Simulation summary

MoSTe [P6_3mc, no. 186] / PBE+D3(BJ) / volume of the conventional unit cell: 121.6 Å³ / number of formula units Z: 2 / volume per atom: 20.27 Å³
NaZnPS4 [I-4, no. 82] / r2SCAN+rVV10 / volume of the conventional unit cell: 327.5 Å³ / number of formula units Z: 2